Computed values

According to DFT (r2SCAN), CaCuPd₃Zn₂ [#42] has a unit cell volume of 447.6 Å³, a number of formula units Z of 4 and a volume per atom of 15.99 Å³.
According to N12, PdNiCuSb [#47] has a unit cell volume (4 atoms) of 56.70 Å³.
According to PET-MAD-S 1.6 (machine-learned potential), Hf2Pd2Au [Cmcm] (remark: doubtful) has a unit cell volume (20 atoms) of 357.8 Å³ and a volume per atom of 17.89 Å³.
According to PET-OMAD-S (machine-learned potential), Y6ScInN8 [P2/m] has a unit cell volume of 218.6 Å³ and a number of formula units Z of 1.
At the rev-vdW-DF2 level, Zr₂TiPtS₈ [#10] shows a unit cell volume of 247.4 Å³ and a number of atoms in the cell of 12.
At the r²SCAN+rVV10 level, LaAuCuGa [#160] shows a unit cell volume (hexagonal axes) of 249.2 Å³, a number of formula units Z of 3 and a volume per atom of 20.77 Å³.
According to PET-OMat-S (machine-learned potential), NaLiAg₂Se₂ [#99] has a unit cell volume of 125.3 Å³ and a number of formula units Z of 1.
According to DFT (r2SCAN), NaWSi₂ [#14] has a unit cell volume (Z = 16) of 1165 Å³.
According to DFT (r2SCAN), MnV₂S₃ [#167] has a unit cell volume (hexagonal axes) of 580.0 Å³ and a number of atoms in the cell of 36.
According to RPBE, PdAu₂Sn [#225] has a unit cell volume of 308.0 Å³, a number of atoms in the cell of 16 and a volume per atom of 19.25 Å³.
At the BLYP level, PdPtNi₂Si₄ [#6] shows a unit cell volume of 118.5 Å³ and a number of formula units Z of 1.
According to CAM-B3LYP+SOC, In₃GaP₃Sb [#6] has a unit cell volume of 211.2 Å³ and a number of formula units Z of 1.